Computed values

r2SCAN+rVV10 run on Rb2YPuSe4 in P2/m finished: average Bader charge of Rb = 0.79 e, average Bader charge of Y = 1.98 e, average Bader charge of Pu = 1.75 e, average Bader charge of Se = -1.33 e
r2SCAN+U+rVV10 run on Fe₂VCl₈ in C2/m, monoclinic finished: average Bader charge of Fe = 1.56 e, average Bader charge of V = 1.54 e, average Bader charge of Cl = -0.58 e
r2SCAN+U run on LiAgCo₂F₈ in Cmmm, orthorhombic finished: average Bader charge of Li = 0.93 e, average Bader charge of Ag = 1.05 e, average Bader charge of Co = 1.90 e, average Bader charge of F = -0.72 e
r²SCAN run on TaMo₅ in P4/mmm, tetragonal finished: average Bader charge of Ta = 0.60 e, average Bader charge of Mo = -0.12 e
r2SCAN+rVV10 run on RbNa2Te4 in C2/c finished: average Bader charge of Rb = 0.80 e, average Bader charge of Na = 0.84 e, average Bader charge of Te = -0.62 e
r2SCAN+rVV10 run on AsN₄S₄F₅ in P2₁/m, monoclinic finished: average Bader charge of As = 3.12 e, average Bader charge of N = -1.53 e, average Bader charge of S = 1.63 e, average Bader charge of F = -0.70 e
r²SCAN run on Ti3Sn in Pm-3n finished: average Bader charge of Ti = 0.60 e, average Bader charge of Sn = -1.80 e
r²SCAN run on LaCu₂P₂ in P3̄m1, trigonal finished: average Bader charge of La = 1.59 e, average Bader charge of Cu = 0.26 e, average Bader charge of P = -1.06 e
r2SCAN+rVV10 run on Rb₂PbNp₂Se₆ in C2/m, monoclinic finished: average Bader charge of Rb = 0.81 e, average Bader charge of Pb = 0.94 e, average Bader charge of Np = 1.91 e, average Bader charge of Se = -1.07 e
r²SCAN run on CePdIn2 in Cmcm finished: average Bader charge of Ce = 1.39 e, average Bader charge of Pd = -1.10 e, average Bader charge of In = -0.14 e
r2SCAN+rVV10 run on PbZnCl₄ in I4₁/amd, tetragonal finished: average Bader charge of Pb = 1.40 e, average Bader charge of Zn = 1.19 e, average Bader charge of Cl = -0.65 e
r²SCAN run on SrPt₃Ga₆ in P2₁/m, monoclinic finished: average Bader charge of Sr = 1.40 e, average Bader charge of Pt = -1.38 e, average Bader charge of Ga = 0.46 e
r²SCAN run on Na₃MnSc₃Se₈ in R3̄m, rhombohedral finished: average Bader charge of Na = 0.86 e, average Bader charge of Mn = 1.21 e, average Bader charge of Sc = 1.81 e, average Bader charge of Se = -1.15 e
r²SCAN run on LaPd₄Ag₂ in I4/mmm, tetragonal finished: average Bader charge of La = 1.63 e, average Bader charge of Pd = -0.40 e, average Bader charge of Ag = -0.01 e
r²SCAN run on tau-manganese aluminum finished: average Bader charge of Mn = -0.50 e, average Bader charge of Al = 0.50 e
r2SCAN+rVV10 run on selenium in C222₁, orthorhombic finished: average Bader charge of Se = 0.00 e
r2SCAN+rVV10 run on Na₂Ag₂CaCl₆ in C2/m, monoclinic finished: average Bader charge of Na = 0.88 e, average Bader charge of Ag = 0.62 e, average Bader charge of Ca = 1.59 e, average Bader charge of Cl = -0.76 e
r2SCAN+rVV10 run on Ti₃Sn₅S₁₂ in Pm, monoclinic finished: average Bader charge of Ti = 1.87 e, average Bader charge of Sn = 1.23 e, average Bader charge of S = -0.98 e
r²SCAN run on Y(SeO3)F in P-1 finished: average Bader charge of Y = 2.36 e, average Bader charge of Se = 2.11 e, average Bader charge of O = -1.22 e, average Bader charge of F = -0.82 e
r²SCAN run on WBe₁₂ in I4/mmm, tetragonal finished: average Bader charge of W = -1.80 e, average Bader charge of Be = 1.16 e
r²SCAN run on CuAu₃Zn₄ in R3̄m, rhombohedral finished: average Bader charge of Cu = 0.03 e, average Bader charge of Au = -0.72 e, average Bader charge of Zn = 0.53 e
r²SCAN run on Ca₂Pd₃Ga₅ in Ibam, orthorhombic finished: average Bader charge of Ca = 1.41 e, average Bader charge of Pd = -0.93 e, average Bader charge of Ga = 0.00 e
r²SCAN run on tetragonal scheelite bismuth vanadate finished: average Bader charge of Bi = 2.13 e, average Bader charge of V = 2.28 e, average Bader charge of O = -1.10 e
r2SCAN+rVV10 run on BaSnP₂Se₈ in P3̄, trigonal finished: average Bader charge of Ba = 1.53 e, average Bader charge of Sn = 1.30 e, average Bader charge of P = 0.52 e, average Bader charge of Se = -0.48 e